## Si(100) [Fd-3m] covered by PdGa(100) [P2_13]
r2SCAN+rVV10 results
shortest distance across: 2.34 Å
interface dipole: -0.41 eV

## arsenopyrite-type RuSbTe in P2_1/c
r²SCAN results
nearest neighbours (Ru–Te): 2.60 Å
nearest neighbours (Ru–Sb): 2.68 Å

## Mn2CoGe in P4/mmm
r²SCAN results
log moment slope with log volume: 0.42
hydrostatic bulk modulus: 131 GPa

## AgGa2AsSe2 in I-4m2
r²SCAN results
remark: without LO-TO splitting
highest zone-center phonon frequency: 271 cm⁻¹

## Sc2GaN3 in Pmmn
HSE06 results
calculated band gap: 1.84 eV

## Li5BiS4 in Immm
HSE06 results
calculated band gap: 2.44 eV

## NaSb in P21/c
r²SCAN results
bulk modulus: 22 GPa

## SnGe8C in Cm
MACE-MPA-0 (machine-learned potential) results
bulk modulus: 66 GPa